## C22H14F2 (space group P-1)
r2SCAN+rVV10 results
energy above the ground-state hull: 194 meV/atom
crystal binding energy relative to isolated atoms: 5.46 eV atom⁻¹
density ρ: 1.44 g/cc

## Sc2ZnIn5 (space group Amm2)
DFT (r2SCAN) results
wavelength of the dip in reflectivity: 410 nm
R_min at the reflectivity dip: 57 %

## CaSiP2O8 (space group C2/c)
DFT (r2SCAN) results
remark: doubtful: it includes the strain energy of another functional's geometry
E_f: -2.8 eV atom⁻¹

## AuMnS2 (space group R-3m)
DFT (r2SCAN) results
remark: doubtful: it relaxed to a cell whose proportions differ from the given one's by over 8%; without LO-TO splitting
highest optical phonon frequency at Γ: 402 cm-1

## Li2MgRuO4 (space group P2/m)
DFT (r2SCAN) results
mean atoms-in-molecules (AIM) charge on Li: 0.91 e
mean atoms-in-molecules (AIM) charge on Mg: 1.75 e
mean atoms-in-molecules (AIM) charge on Ru: 1.76 e
mean atoms-in-molecules (AIM) charge on O: -1.33 e

## Co15O28 (space group P-1)
r2SCAN+U shifted to the HSE06 gap results
calculated onset–gap separation (E_onset − E_gap): 0.02 eV
threshold energy for direct absorption of 10 per micrometer: 2.49 eV
direct-transition absorption coefficient α(589 nm): 2.1 per μm
η_max of an ideal 0.5 μm thick solar cell (direct transitions only): 20.9 %

## Ca2BeGe2O7 (space group P-421m)
DFT (r2SCAN) results
rms displacement of O along c at 298 K: 0.093 angstrom

## Ti4Ta2Mo (space group P-1)
DFT (r2SCAN) results
CIELAB lightness L*: 78
redness (a*): 2
CIELAB b*: 5
CIE 1976 a,b chroma: 5